Calculated properties

* hexagonal Co4MgTh (space group P63mc, hexagonal): r2SCAN meta-GGA net magnetic moment μ 0.9 Bohr magnetons per atom
* ScSe (space group Fm-3m), on the lattice of ScS: r2SCAN meta-GGA (remark: doubtful) ρ(300 K) 23 μΩ-cm
* tetragonal CoCrLiO4 (space group P4122, tetragonal): r2SCAN meta-GGA D_calc 4.64 g/cc, cohesive energy (E_coh) 4.94 eV/atom
* monoclinic Cs2N2SZn3 (space group Pc, monoclinic): r2SCAN meta-GGA net magnetic moment μ 0.0 Bohr magnetons per atom
* RaCaSn (space group Pnma): HSE06 hybrid DFT calculated energy gap 0.6 eV
* L12 LuPt3 (space group Pm-3m): PET-OMAD-S (machine-learned potential) longitudinal sound speed in the polycrystalline material 3.970 km/s, speed of sound (shear waves, polycrystal) 2.097 km/s, θ_D from the mean sound velocity 274.6 K
* rhombohedral BBaC3N3 (space group R-3c, rhombohedral), gap: HSE06, wavelength: 589, thickness: 500: r2SCAN with independent particles and HSE06's gap, where absorption reaches 1 per μm (remark: by direct transitions alone, 0.05 eV above the indirect gap) optical absorption edge taken at α = 1 μm⁻¹ 2.92 eV
* FeCo2 (space group P-3m1), (0001) surface, 12.3 Å film: DFT (PBEsol) net magnetic moment μ 2.0 Bohr magnetons per atom
* trigonal Cr3Fe5Ge3 (space group P3m1, trigonal): DFT (PBE) ΔE_f 0.0 eV/atom
* monoclinic Bi5SbTe9 (space group Cm, monoclinic), 2D form, 2 layers: r2SCAN+D3(BJ) energy of cleavage 0.3 J/m2
* orthorhombic Cs2P2Si (space group Ibam, orthorhombic): DFT (PBE) net magnetic moment μ 0.0 Bohr magnetons per atom
* tetragonal CLi2P2 (space group I4/mmm, tetragonal): DFT-LDA lowest optical-branch frequency at the BZ center (negative for an imaginary mode) 78.36 cm⁻¹
* monoclinic BrCuSTe (space group P21/c, monoclinic): r2SCAN+rVV10 ΔE_f -0.3 eV/atom
* monoclinic F7Na2Pa (space group C2/c, monoclinic): r2SCAN+rVV10 V/N 13 A^3/atom
* tetragonal LiMn4Sb3 (space group I-4m2, tetragonal): r2SCAN+rVV10 D_calc 5.00 g/cc, cohesive energy (E_coh) 3.20 eV/atom
* cubic Hg2KSr (space group Fm-3m, cubic): r2SCAN, for the best-conducting or the mean polarisation (remark: above a zero of ε1 at 3.48 eV that is too damped to count) lowest plasmon energy (best-conducting or mean polarization) 6.70 eV